First-principles data

At the r²SCAN level, CaIr$_2$Si$_2$ in I4/mmm, no. 139 shows a plasma frequency of 4.6 eV, a square root of the mean-square Fermi velocity of 0.73 ×10⁶ m/s, a DOS at E$_F$ summed over both spin channels of 0.25 per eV per atom, an EPC constant λ of 0.21, a transport electron-phonon coupling constant of 0.22 and an energy below which phonons contribute 50% of the transport coupling constant λ$_{tr}$ of 20 meV. At the r²SCAN+rVV10 level, Sc(NO3)3 in P21/c shows a n(Sc 3d) per atom summed over filled states of 1.2, an occupied Sc 3d band center relative to the valence band maximum of -3.40 eV, a n(N 2p) per atom summed over filled states of 1.8, an occupied N 2p band center relative to the valence band maximum of -7.57 eV, a n(O 2p) per atom summed over filled states of 4.4 and an occupied O 2p band center relative to the valence band maximum of -3.07 eV. According to r²SCANh, PbAlO(BO$_3$) in Pnma, no. 62 has a second-order elastic constant C$_{33}$ of 153 GPa, a second-order elastic constant C$_{44}$ of 94.7 GPa and a second-order elastic constant C$_{66}$ of 63.9 GPa. According to r²SCAN+rVV10, La$_3$GaI$_3$ in I4$_1$32, no. 214 has a shear modulus of elasticity of 18.3 GPa, a Young's modulus of elasticity of 46.2 GPa, a Poisson's ratio σ of 0.26, a mass per unit volume of 5.61 g cm⁻³, a B of 32.1 GPa and an A^U of 1.8. According to MACE-MPA-0 (machine-learned potential), LaTi$_2$CoIr in Cmcm, no. 63 has a lowest zone-center optical phonon frequency (negative if imaginary) of 67.73 cm^-1. According to r²SCAN+rVV10, MnTh$_2$Se$_5$ in C2/c, no. 15 has a total magnetic moment per atom of 0.00 μ_B/atom. At the r²SCAN level, HfNb$_3$B$_4$ in Pmm2, no. 25 (remark: metallic, and in good metals electrons carry most of the heat) shows a bulk/shear modulus ratio of 1.27, a longitudinal wave speed c$_L$ of 7.64 km s⁻¹, a shear sound velocity of 4.73 km s⁻¹, a Debye-averaged speed of sound of 5.22 km s⁻¹, a θ$_D$ of 683 K and a theoretical minimum κ$_L$ of 1.8 W m-1 K-1. According to HSE06, KLi$_3$Mn$_4$F$_{12}$ in Im-3, no. 204 has a theoretical smallest valence-to-conduction band separation at the same k-point of 5.52 eV. At the r²SCAN level, LaY$_2$Mg$_3$Ir$_2$Pt in Amm2, no. 38 shows a shear modulus of elasticity of 34.6 GPa, a Young's modulus of elasticity of 92.1 GPa, a Poisson's ratio σ of 0.33, a mass per unit volume of 8.39 g cm⁻³, a B of 91.0 GPa and an A^U of 0.39. At the AM05 level, Zr$_3$Ni$_4$ in I4/mmm, no. 139 (remark: doubtful: it includes the strain energy of another functional's geometry) shows an E$_f$ of -0.30 eV atom⁻¹. According to r²SCAN, CoTi$_2$S$_4$ in Fd-3m, no. 227 has an absorption cross section per unit volume of a small sphere in water from 400 to 700 nm of 14 μm²/μm³ and an absorption cross section per unit volume of a small sphere in water from 700 to 1350 nm of 6.9 μm²/μm³. According to HSE06, a random alloy of V0.625Ge0.375O2 in P42/mnm has a theoretical band-gap energy of 1.90 eV. According to WC, the (010) surface of Ca2MgS3 in Immm (13.8 Å film) has a surface ionisation energy of 4.75 eV. According to Boltzmann equation in the hybrid HSE06, FeCrTeO$_6$ in P4$_2$nm, no. 102 has a relative coherence contribution to the lattice thermal conductivity at 300 K (BTE, HSE06) of 1.36 % and a HSE06 average phonon linewidth-to-frequency ratio at 300 K of 0.9 %. At the r²SCAN level, SrPd$_2$SnAs in P4/nmm, no. 129 shows a volume of 21.9 Å^3/atom. At the r²SCAN+DMFT at 600 K with a fixed double counting, paramagnetic level, Li$_8$LuScTi$_4$Te$_{13}$ in P3m1, no. 156 (double counting: fixed, bands: r2scan, kelvin: 600) shows a paramagnetic DMFT band gap of 0.0 eV, a maximum single-axis long-lived local moment of the paramagnetic phase from DMFT of 1.03 μB and a max. local √⟨m_z²⟩ (DMFT) of 1.72 μB. At the Meep, on r²SCAN level, V7Ge in Pm-3 shows a polarization extinction ratio (PER) of the wire grid at 248 nm of 29.5 dB and a wire-grid polarizer transmittance at 248 nm of 54 %. According to r²SCAN, FrCr3S5 in C2/m has a hole effective mass at 10 degrees from the crystallographic c direction of 1.6 m0, a m$_h$* along b of 3.9 m0 and a hole effective mass at 10° from the normal to the bc plane of 4.0 m0. At the r²SCAN with HSE06's shift level, a-SiO$_2$–Al$_2$O$_3$–MgO (63.8 mol% SiO$_2$, 22.7 mol% Al$_2$O$_3$, 13.5 mol% MgO) (remark: a learned potential made the glass) shows a theoretical optical band gap E$_g$ from the Tauc plot of 6.17 eV and a refractive index at 633 nm of 1.556. According to r²SCAN+U, SrNi$_2$(PO$_4$)$_2$ in R-3, no. 148 has an in-plane electron effective mass m*$_{ab}$ of 44 m0. According to r²SCAN+rVV10, NiIr2Se5 in Cmcm has an unsigned on-site spin magnetic moment (Ni, w/ SOC) of 0.58 μB. According to r²SCAN+rVV10, Pt(HF$_2$)F$_4$ in C2/m, no. 12 has a distance to the convex hull of 4 meV/atom, a cohesive energy of 3.14 eV atom⁻¹, a mass per unit volume of 5.37 g cm⁻³ and a formation energy per atom including spin-orbit coupling of -1.442 eV atom⁻¹. According to MACE-MPA-0 (machine-learned potential), Lu$_2$NiGa in P4/mmm, no. 123 has a bulk modulus B$_0$ of 85 GPa. According to r²SCAN, BaSr$_2$F$_6$ in I4/mmm, no. 139 (calculated at 300 K) has a single-grain lattice thermal conductivity κ$_l$ (a axis, 100 nm grain) of 4.5 W m-1 K-1, a lattice contribution to the thermal conductivity along b within one grain of size 100 nm of 4.5 W m-1 K-1 and a κ$_L$ along c in a single 100 nm grain of 2.6 W m-1 K-1.